Computed values

Q: What does HSE06 give for CaLaRu₂Sn₂ (space group P4mm) ((001) biaxial strain, ε = +3%)?
A: The average DOS within approximately ±0.2 eV of the Fermi level is 0.425 states/eV per atom, the energy relative to the unstrained structure is 25.10 meV/atom and the average in-plane normal stress (+ tensile, − compressive) is 5.347 GPa.

Task: estimate the r²SCAN result for Y4IrIn3 (space group P4/mmm).
Answer: minimum Y–Ir interatomic distance 2.96 Å and minimum Y–In interatomic distance 3.26 Å